Computed values

According to PBE+D3(BJ), GaBNP (space group No. 187) has a unit cell volume of 59.32 Å³ and a number of formula units Z of 1.
According to r2SCAN, GaCaBa (space group No. 12) has a unit cell volume of 432.8 Å³ and a number of atoms in the cell of 12.
According to MACE-MPA-0 (machine-learned potential), FePtSb (space group P-62m) has a unit cell volume (Z = 3) of 154.2 Å³.
According to PBEsol, MoCaSr2O6 (space group No. 225) has a unit cell volume of 553.0 Å³ and a number of atoms in the cell of 40.
According to r2SCANh, marcasite-type RuSb2 has a unit cell volume of 127.4 Å³ and a number of atoms in the cell of 6.
At the r2SCAN level, RuNbO4 (space group I41md) shows a unit cell volume (24 atoms) of 268.3 Å³.
At the PBEsol level, In2Ge2O7 (space group Fd-3m) shows a unit cell volume of 931.4 Å³ and a number of atoms in the cell of 88.
According to HSE06, Eu2O6S (space group No. 15) has a unit cell volume (36 atoms) of 447.1 Å³.